Calculated properties

According to r2SCAN meta-GGA, Ti4In3B2 [Pm] has a volume of the unit cell of 286.7 Å³, a number of atoms in the cell of 18 and a volume per atom of 15.93 Å³. At the DFT (PBE) level, cubic LiWO3 [Pm-3m, #221] shows a unit cell volume of 58.05 Å³ and a number of atoms in the cell of 5. At the MACE-MPA-0 (machine-learned potential) level, NaGe6 [Cmcm, #63] shows a unit cell volume of 632.5 Å³ and a number of formula units Z of 4. At the r2SCAN+rVV10 level, GdSI [Pmmn, #59] shows a volume of the unit cell of 209.3 Å³ and a number of atoms in the cell of 6. According to vdW-DF-cx, Mo12IrRhNi2 [Fm-3, #202] has a unit-cell volume (64 atoms) of 943.7 Å³. At the SevenNet-l3i5 (machine-learned potential) level, AuTaS3 [Cmcm, #63] shows a cell volume of 385.5 Å³ and a number of atoms in the cell of 20. According to r2SCAN meta-GGA, BaAu2Ga3 [P6/mmm, #191] has a cell volume (6 atoms) of 128.5 Å³ and a volume per atom of 21.41 Å³. At the r2SCAN+SOC level, YTe2 [P4/nmm, #129] shows a volume of the unit cell (6 atoms) of 176.0 Å³ and a volume per atom of 29.34 Å³.